DFT results

* Li4HI3 [Pm-3m]: GGA-PBEsol mean high-frequency relative permittivity 4.309, static refractive index n(0) averaged over directions 2.076, optical anisotropy Δn (n$_e$ − n$_o$) 0.000
* OsTa$_5$B$_4$ [P4/mnc]: GGA-PBE enthalpy of formation -0.67 eV/atom
* Ti$_2$ZnFeO$_6$ [P1]: r2SCAN meta-GGA maximum local spin moment 3.640 Bohr magnetons
* Pt$_2$SrBaO$_6$ [P3m1]: HSE06 hybrid DFT theoretical band gap E$_g$ 3.59 eV